{"formula": "tetragonal lutetium copper silicide (LuCu2Si2)", "sg": "I4/mmm, No. 139", "case": "lattice fixed to that of CaCu2Si2", "xc": "r2SCAN meta-GGA", "density of states within about 0.2 eV of the Fermi energy [states/eV per atom]": 0.230, "direction-averaged Drude plasma frequency [eV]": 5.183, "in-plane Drude plasma frequency [eV]": 5.136, "intraband plasma frequency ωp (E ∥ c) [eV]": 5.277, "(ρλ)_avg over directions [10⁻¹⁶ Ω m²]": 15.83, "bulk resistivity × MFP, basal plane [10⁻¹⁶ Ω m²]": 17.18}
{"formula": "Ti2InC MAX phase", "case": "under 10 GPa pressure", "xc": "r2SCAN meta-GGA", "density of states within about 0.2 eV of the Fermi energy [states/eV per atom]": 0.281}
{"formula": "rhombohedral Ta2Nb3 intermetallic", "sg": "R-3m, No. 166", "xc": "DFT (PBEsol)", "density of states within about 0.2 eV of the Fermi energy [states/eV per atom]": 1.294, "polycrystalline shear modulus in the Voigt-Reuss-Hill approximation [GPa]": 52.41, "modulus of elasticity (Hill average) [GPa]": 144.2, "C11 [GPa]": 257.1, "C12 [GPa]": 158.7, "C13 [GPa]": 159.6}
{"formula": "hexagonal ZrAl2 intermetallic", "sg": "P6/mmm, No. 191", "xc": "r2SCAN meta-GGA", "remark": "doubtful", "density of states within about 0.2 eV of the Fermi energy [states/eV per atom]": 0.353}
{"formula": "cubic Mg3Ru2 intermetallic", "sg": "P4132, No. 213", "case": "(001)-oriented surface, slab thickness = 5.2 Å", "xc": "DFT-LDA", "density of states within about 0.2 eV of the Fermi energy [states/eV per atom]": 0.556}
{"formula": "γ-TiAl", "sg": "P4/mmm", "case": "+3% biaxial strain in the (001) plane", "xc": "optB88-vdW", "density of states within about 0.2 eV of the Fermi energy [states/eV per atom]": 0.938, "average band velocity magnitude at EF [10⁵ m/s]": 3.562, "direction-averaged Drude plasma frequency [eV]": 4.648, "in-plane Drude plasma frequency [eV]": 4.865, "intraband plasma frequency ωp (E ∥ c) [eV]": 4.179, "(ρλ)_avg over directions [10⁻¹⁶ Ω m²]": 9.166}
{"formula": "cubic AgCd intermetallic", "sg": "Pm-3m, No. 221", "case": "(110)-oriented surface, slab thickness = 11.7 Å", "xc": "r2SCAN meta-GGA", "density of states within about 0.2 eV of the Fermi energy [states/eV per atom]": 0.357}
{"formula": "trigonal calcium gallium tin hydride (CaGaSnH)", "sg": "P3m1, No. 156", "case": "lattice fixed to that of CaGaGeH", "xc": "DFT (PBE)", "density of states within about 0.2 eV of the Fermi energy [states/eV per atom]": 0.028}